crystal; space group; functional; remark; result
Cs2KCl3; P-3m1, trigonal; MS0; -; formation energy -2.12 eV/atom
CaAl2Si2; P-3m1, trigonal; r²SCAN; -; "density 2.37 g/cm³; energy above competing phases -69 meV/atom; cohesive energy 4.08 eV/atom; states at Fermi level 0.09 per eV per atom"
In2UCl6; P21/c, monoclinic; r2SCAN+U; -; magnetisation 0.077 T
CaRu2Ge2; I4/mmm, tetragonal; N12; without LO-TO splitting; highest zone-center phonon frequency 284 cm-1